Calculated properties

| compound | symmetry | theory | remark | result |
|---|---|---|---|---|
| Si2Te5 | C2/m | DFT (PBEsol) | doubtful: it relaxed to a cell whose proportions differ from the given one's by over 8% | unit-cell volume 415.9 Å³; number of atoms in the cell 14; volume per atom 29.71 Å³ |
| Pt2Co3Si4 | P3m1 | r2SCAN+rVV10 | - | unit cell volume (9 atoms) 121.4 Å³ |